Computed values

| Crystal | Space group | Theory | Result |
|---|---|---|---|
| ZrMnAu$_2$Se$_4$ | Fmm2 | hybrid DFT (HSE06) | cell volume 855.4 Å³; number of formula units Z 4 |
| BiSbP$_2$O$_8$ | Pm | DFT-PBEsol | conventional cell volume 161.3 Å³; number of atoms in the cell 12 |